Calculated properties

C10H12S4 (P-1, No. 2) | r2SCAN+rVV10 | vibrational entropy (50 K) 39 J/(mol K) | vibrational entropy (100 K) 104 J/(mol K) | vibrational entropy (200 K) 221 J/(mol K) | vibrational entropy (298 K) 317 J/(mol K) | vibrational entropy (600 K) 554 J/(mol K) | vibrational entropy (1000 K) 790 J/(mol K)